First-principles data

Bi₄TeY₅ [#71] was studied in r²SCAN+rVV10, where its electrons per atom (filled shells, Y 4d) equals 2.0, its electrons per atom (filled shells, Bi 6s) equals 1.6, its band centre from the Fermi level (filled shells, Bi 6s) equals -11.30 eV, its electrons per atom (filled shells, Bi 6p) equals 3.9, its band centre from the Fermi level (filled shells, Bi 6p) equals -2.76 eV and its electrons per atom (filled shells, Te 5s) equals 1.7.
F₄NaRh [#14] was studied in r²SCAN, where its electrons per atom (filled shells, Rh 4d) equals 7.1, its band centre from the valence band top (filled shells, Rh 4d) equals -1.98 eV, its electrons per atom (filled shells, F 2p) equals 5.6 and its band centre from the valence band top (filled shells, F 2p) equals -4.32 eV.
PtTe₆V₂ [#12] was studied in r²SCAN+rVV10, where its electrons per atom (filled shells, Pt 5d) equals 8.9, its band centre from the Fermi level (filled shells, Pt 5d) equals -3.96 eV, its electrons per atom (filled shells, V 3d) equals 3.9, its band centre from the Fermi level (filled shells, V 3d) equals -1.45 eV, its electrons per atom (filled shells, Te 5s) equals 1.9 and its band centre from the Fermi level (filled shells, Te 5s) equals -11.24 eV.
Within r²SCAN, Al₆F₃₄Na₂Sr₇ [#12] is found to have an electrons per atom (filled shells, Al 3p) of 0.5, a band centre from the valence band top (filled shells, Al 3p) of -3.16 eV, an electrons per atom (filled shells, F 2p) of 5.7 and a band centre from the valence band top (filled shells, F 2p) of -1.67 eV.
Co₂Rh₃V₃ [#47] was studied in r²SCAN, where its electrons per atom (filled shells, V 3d) equals 3.9, its band centre from the Fermi level (filled shells, V 3d) equals -2.20 eV, its electrons per atom (filled shells, Co 3d) equals 7.8, its band centre from the Fermi level (filled shells, Co 3d) equals -2.16 eV, its electrons per atom (filled shells, Rh 4d) equals 8.3 and its band centre from the Fermi level (filled shells, Rh 4d) equals -3.40 eV.
Within r²SCAN, Cr3Si-type AlMo₃ is found to have an electrons per atom (filled shells, Mo 4d) of 5.3, a band centre from the Fermi level (filled shells, Mo 4d) of -2.70 eV, an electrons per atom (filled shells, Al 3p) of 2.2 and a band centre from the Fermi level (filled shells, Al 3p) of -3.27 eV.
Pt₂Sc₃Si₃ [#63] was studied in r²SCAN, where its electrons per atom (filled shells, Sc 3d) equals 1.8, its band centre from the Fermi level (filled shells, Sc 3d) equals -2.40 eV, its electrons per atom (filled shells, Pt 5d) equals 9.0, its band centre from the Fermi level (filled shells, Pt 5d) equals -4.50 eV, its electrons per atom (filled shells, Si 3p) equals 3.2 and its band centre from the Fermi level (filled shells, Si 3p) equals -3.66 eV.
Ni₆PdPt₅ [#71] was studied in r²SCAN, where its electrons per atom (filled shells, Ni 3d) equals 8.7, its band centre from the Fermi level (filled shells, Ni 3d) equals -2.02 eV, its electrons per atom (filled shells, Pd 4d) equals 9.3, its band centre from the Fermi level (filled shells, Pd 4d) equals -3.37 eV, its electrons per atom (filled shells, Pt 5d) equals 9.0 and its band centre from the Fermi level (filled shells, Pt 5d) equals -3.71 eV.
Within r²SCAN, TiZn3Ga3 [R-3m] is found to have an electrons per atom (filled shells, Ga 4p) of 2.5 and a band centre from the Fermi level (filled shells, Ga 4p) of -3.72 eV.
CdCe₆S₁₄Si₂ [#143] was studied in r²SCAN, where its electrons per atom (filled shells, Ce 5d) equals 1.7, its electrons per atom (filled shells, Ce 4f) equals 1.2, its band centre from the valence band top (filled shells, Ce 4f) equals -0.29 eV, its electrons per atom (filled shells, Cd 4d) equals 10, its band centre from the valence band top (filled shells, Cd 4d) equals -8.92 eV and its electrons per atom (filled shells, Si 3p) equals 2.1.
Ir₄La₂MgSn₃ [#115] was studied in r²SCAN, where its electrons per atom (filled shells, Sn 5s) equals 1.4, its band centre from the Fermi level (filled shells, Sn 5s) equals -8.24 eV, its electrons per atom (filled shells, Sn 5p) equals 2.8 and its band centre from the Fermi level (filled shells, Sn 5p) equals -3.54 eV.
Within r²SCAN, TiNbSn4 [I4/mcm] is found to have an electrons per atom (filled shells, Ti 3d) of 2.8, a band centre from the Fermi level (filled shells, Ti 3d) of -1.37 eV, an electrons per atom (filled shells, Nb 4d) of 4.5, a band centre from the Fermi level (filled shells, Nb 4d) of -1.75 eV, an electrons per atom (filled shells, Sn 5s) of 1.4 and a band centre from the Fermi level (filled shells, Sn 5s) of -7.07 eV.